DFT results

Task: estimate the r2SCAN result for Sr4SiSe2 in P21/m.
Answer: unit cell volume 2264 Å³ and number of atoms in the cell 70

Task: estimate the PBEsol result for Zr2CAs in P63/mmc.
Answer: unit cell volume 128.0 Å³ and number of formula units Z 2